First-principles data

crystal, space group, functional, result
triclinic CuNOF4, "P-1, No. 2", "a learned potential, harmonic, on a structure that the potential relaxed and DFT didn't", ratio of the lowest phonon gap's upper edge to its lower (1 if there is no gap) by a learned potential 1.11; zero-point energy by a learned potential 69.5 meV per atom; vibrational entropy at 298 K by a learned potential 182.7 J/(mol K)
cubic La4As3, "I-43d, No. 220", r2SCAN+rVV10, energy above hull 21 meV/atom; cohesive energy 5.28 eV/atom; states at Fermi level 1.05 per eV per atom; unenhanced Sommerfeld coefficient 17.43 mJ/(mol K²); density 6.70 g/cm³